Zn3Sb2 (space group P-421m)
functional: DFT (r2SCAN)
shear modulus G: 25.6 GPa
E: 66.0 GPa
Poisson's ratio ν: 0.29
calculated density: 6.27 g/cm3
B: 51.5 GPa
universal elastic anisotropy index: 0.46
expt.: Zn3Sb2 (orthorhombic): density = 6.33 g/cm³

Sr₄In₂N (space group I4₁/amd, tetragonal)
functional: DFT (r2SCAN)
occupation n_5s per In atom: 1.5
indium 5s band centre (filled states only, Fermi level at zero): -4.96 eV
occupation n_5p per In atom: 2.9
indium 5p band centre (filled states only, Fermi level at zero): -0.98 eV
occupation n_2p per N atom: 4.9
nitrogen 2p band centre (filled states only, Fermi level at zero): -1.73 eV

Hf₂MoIr (space group P4/mmm, tetragonal)
functional: DFT (r2SCAN)
CIELAB lightness L*: 77
CIELAB red-green coordinate a*: 4
colour coordinate b*: 4
CIELAB chroma C*: 6

ScInN₂ (space group P4̄m2, tetragonal)
functional: rSCAN
hole effective mass (harmonic mean over directions): 1.120 m₀